First-principles data

[AMSET without the carriers' screening of phonons (r2SCAN's bands fitted to HSE06's, with spin-orbit coupling)] Cd₂Se₃TeZn₂ (C2): fraction of hole scattering due to polar phonons in the pure crystal at 600 K = 96 %, p-type power factor anisotropy at 600 K (AMSET, best-axis peak over worst-axis value at the same doping) = 1.1, doping-optimised p-type AMSET power factor along the most favourable axis at 600 K = 10.4 μW/(cm K²), hole conductivity σ_p from AMSET (10¹⁹ holes/cm³, 600 K) = 23 S/cm, AMSET carrier mobility at a p-type doping level of 10¹⁹ cm⁻³ and T = 600 K = 14 cm²/Vs
[AMSET without the carriers' screening of phonons (r2SCAN's bands fitted to HSE06's, with spin-orbit coupling)] Ag2HgSiTe4 (Pc): fraction of hole scattering due to polar phonons in the pure crystal at 600 K = 96 %, p-type power factor anisotropy at 600 K (AMSET, best-axis peak over worst-axis value at the same doping) = 1.3, doping-optimised p-type AMSET power factor along the most favourable axis at 600 K = 10.2 μW/(cm K²), hole conductivity σ_p from AMSET (10¹⁹ holes/cm³, 600 K) = 30 S/cm, AMSET carrier mobility at a p-type doping level of 10¹⁹ cm⁻³ and T = 600 K = 19 cm²/Vs